Computed values

| formula | symmetry | case | experiment | method | result |
|---|---|---|---|---|---|
| rhombohedral samarium oxyfluoride | R-3m, No. 166 | - | - | r²SCAN | volume 14.2 A^3/atom |
| orthorhombic indium vanadate | - | In self-interstitial, in the growth that favours it most | - | r²SCAN with HSE06 band edges | formation energy in the +3 charge state with the Fermi level at the valence band maximum -6.32 eV; formation energy in the +2 charge state with the Fermi level at the valence band maximum -3.85 eV; formation energy in the +1 charge state with the Fermi level at the valence band maximum -0.29 eV; formation energy in the -1 charge state with the Fermi level at the valence band maximum 7.48 eV |
| monoclinic F12Rb2SrV3 | C2/m, No. 12 | - | - | r²SCAN+U | total magnetic moment per atom 0.39 μB per atom |
| tetragonal As5GaZn2 | I-42m, No. 121 | no spin | - | r²SCAN | density 5.27 g cm⁻³; cohesive energy 2.71 eV atom⁻¹; density of states at the Fermi level 0.036 per eV per atom |
| CaCO3 | P21/c | - | CaCO3 (calcite, R-3c): formation enthalpy = -1206.9 kJ/mol (298 K) | GGA-PBEsol | heat of formation -2.11 eV atom⁻¹ |
| rhombohedral CoCr3Na3O8 | R-3m, No. 166 | - | - | r²SCAN+U shifted to the HSE06 gap | theoretical absorption threshold measured from the band-gap energy 0.04 eV; photon energy at which the direct absorption coefficient reaches 10 μm⁻¹ 2.52 eV; α_direct at λ = 589 nm 0.00 per μm; theoretical maximum power conversion efficiency of a 0.5 μm thick solar cell from direct absorption 18.3 % |
| Cs2Cd2O3 | P21/c | (011) surface | - | r²SCAN | surface ionization energy 2.84 eV |
| tetragonal GaMo2Nb | P4_2/mmc, No. 131 | - | - | r²SCAN | total magnetic moment per atom 0.00 μB per atom |
| tetragonal BeMgTe2 | I-42d, No. 122 | at 600 K | - | r²SCAN+rVV10 | phonon frequency below which 50% of the heat is carried for a grain size of 100 nm 66 1/cm; phonon frequency below which 90% of the heat is carried for a grain size of 100 nm 108 1/cm |
| MgAg6Ga | P4/mmm | - | - | r²SCAN | ⟨ε_2^inter⟩ (800–2500 nm) 30 |
| monoclinic CoK2O2 | P2_1/c, No. 14 | at 300 K | - | r²SCAN+U | median phonon MFP for thermal transport 7.9 nm; median v_g (heat carriers) 2.0 km s⁻¹; median lifetime of heat-carrying phonons 3.5 ps |
| Er2Cu(SO4)2(SeO3)2 | P-1 | - | - | r²SCAN+U | heat of formation -2.02 eV atom⁻¹ |